| Crystal | Symmetry | Method | Result |
|---|---|---|---|
| Ga2Al5Bi7 | R3m | DFT-r2SCAN | unit cell volume (hexagonal axes, Z = 3) 1351 Å³; volume per atom 32.17 Å³ |
| Lu2CBr2 | P-3m1 | HSE06+D3 | unit cell volume 107.4 Å³; number of formula units Z 1 |